r²SCAN+rVV10 run on LiTl2AsS4 (space group No. 70) finished: monolayer E_vac − E_VBM = 5.99 eV, monolayer electron affinity = 3.61 eV, layer thickness between outermost atomic planes = 2.63 angstrom, bulk layer spacing d = 5.77 angstrom, shortest interlayer contact = 3.59 angstrom